r2SCAN gives luzonite AsCu3S4 a percentage lattice strain Δa/a at 1% volume dilatation of 0.34 and a linear strain along c (%) per 1% increase in volume of 0.33.
r2SCAN gives GaHfPd (space group No. 190) a percentage lattice strain Δa/a at 1% volume dilatation of 0.29 and a linear strain along c (%) per 1% increase in volume of 0.41.